DFT results

[r2SCAN] orthorhombic La3CuGe3 [Imm2]: unit-cell volume (Z = 2) = 350.6 Å³
[PBEsol] tetragonal LaY4Ag [P4/mmm]: unit-cell volume (Z = 1) = 174.2 Å³
[PBEsol+D3] monoclinic Ba3NF3 [P2_1/m]: unit-cell volume (14 atoms) = 306.0 Å³
[r2SCANh] TiMn2 [P63/mmc]: unit-cell volume = 186.7 Å³, number of formula units Z = 4
[SevenNet-0+D3(BJ) (machine-learned potential)] tetragonal Sr4SbTe2Cl [I4/mmm]: unit-cell volume (16 atoms) = 566.2 Å³
[MACE-MPA-0 (machine-learned potential)] trigonal WMoN2 [P3m1]: unit-cell volume = 47.37 Å³, number of formula units Z = 1
[MACE-MPA-0 (machine-learned potential)] monoclinic CuAgGe2N2O2 [Pm]: unit-cell volume = 118.4 Å³, number of formula units Z = 1
[r2SCAN] orthorhombic Y6Ni2Bi [Immm]: unit-cell volume = 952.9 Å³, number of atoms in the cell = 36
[PBE] ZnCdSn2O6 [Cm]: unit-cell volume = 273.7 Å³, number of formula units Z = 2, volume per atom = 13.68 Å³
[PBEsol] monoclinic SnSi5C6 [C2]: unit-cell volume = 268.1 Å³, number of formula units Z = 2
[SCAN] CrB-type scandium monosilicide: unit-cell volume = 143.8 Å³, number of atoms in the cell = 8
[MACE-MPA-0 (machine-learned potential)] tetragonal PdNi4Zn5 [P4/mmm] (remark: doubtful: it relaxed to a cell whose proportions differ from the given one's by over 8%): unit-cell volume (10 atoms) = 125.7 Å³, volume per atom = 12.57 Å³